DFT results

At the r2SCAN meta-GGA level, MgMo2O4 (Fd-3m) (bands: r2scan) shows a frontier d-electron bandwidth W of 3.20 eV, a largest hopping integral in the frontier d bands of 0.516 eV and an energy spread of the frontier d-orbital levels of 0.18 eV.